Calculated properties

H as an interstitial at the interface of TiC(111) on 4H-SiC(0001), 3.05×10¹⁴ per cm²
functional: r²SCAN
remark: a nearly equal site gives another shift; the reference site may not be converged; a lone dopant may differ; an idealized interface; this method failed its lab check on Si and Ge
segregation energy (from the interior of 4H-SiC): -2.69 eV
segregation energy (from the interior of TiC): -0.62 eV
partition energy (inside TiC less inside 4H-SiC): -2.07 eV